DFT results

| crystal | symmetry | method | result |
|---|---|---|---|
| Ag4InGa | C2/m | r2SCAN meta-GGA | volume of the conventional unit cell 223.6 Å³; number of atoms in the cell 12 |
| copper gallium oxide | No. 156 | GGA-PBE | conventional cell volume (Z = 1) 50.24 Å³ |